{"formula": "magnesium iridium tin germanide Mg₄Ir₂SnGe", "sg": "P-6m2, #187", "xc": "DFT (r2SCAN)", "mean interband ε2 from 800 to 2500 nm": 13}
{"formula": "Sc2AlGe2", "sg": "P4/mbm", "xc": "DFT (r2SCAN)", "mean interband ε2 from 800 to 2500 nm": 25}
{"formula": "Y₈SiBi₃Te₄", "sg": "R-3m, #166", "xc": "r2SCAN+rVV10", "mean interband ε2 from 800 to 2500 nm": 2.4}
{"formula": "NiCu₄Au intermetallic", "sg": "C2/m, #12", "xc": "DFT (r2SCAN)", "mean interband ε2 from 800 to 2500 nm": 31}
{"formula": "La2Ru2In", "sg": "Immm", "xc": "DFT (r2SCAN)", "mean interband ε2 from 800 to 2500 nm": 35}
{"formula": "LaAgAl2Si", "sg": "Imm2", "xc": "DFT (r2SCAN)", "mean interband ε2 from 800 to 2500 nm": 39}
{"formula": "TmAlSi", "sg": "Cmcm", "xc": "DFT (r2SCAN)", "mean interband ε2 from 800 to 2500 nm": 24}
{"formula": "strontium gallium germanide Sr₂Ga₅Ge", "sg": "Cmcm, #63", "xc": "DFT (r2SCAN)", "mean interband ε2 from 800 to 2500 nm": 31}
{"formula": "W2Rh", "sg": "I4/mmm", "xc": "DFT (r2SCAN)", "mean interband ε2 from 800 to 2500 nm": 39}
{"formula": "Ca3Pt2Sn4", "sg": "C2/m", "xc": "DFT (r2SCAN)", "mean interband ε2 from 800 to 2500 nm": 31}
{"formula": "Mg₁₅Ga intermetallic", "sg": "P-6m2, #187", "xc": "DFT (r2SCAN)", "mean interband ε2 from 800 to 2500 nm": 85}
{"formula": "Au2ZrSn", "sg": "I4/mmm", "xc": "DFT (r2SCAN)", "mean interband ε2 from 800 to 2500 nm": 26}
{"formula": "WRh₅Ir₄ intermetallic", "sg": "P1, #1", "xc": "DFT (r2SCAN)", "mean interband ε2 from 800 to 2500 nm": 106}
{"formula": "titanium nickel arsenide Ti₃Ni₇As₄", "sg": "C2/m, #12", "xc": "DFT (r2SCAN)", "mean interband ε2 from 800 to 2500 nm": 36}
{"formula": "zirconium selenide Zr₂Se", "sg": "Pnnm, #58", "xc": "DFT (r2SCAN)", "mean interband ε2 from 800 to 2500 nm": 35}
{"formula": "Nb₄CN", "sg": "C2/m, #12", "xc": "DFT (r2SCAN)", "mean interband ε2 from 800 to 2500 nm": 28}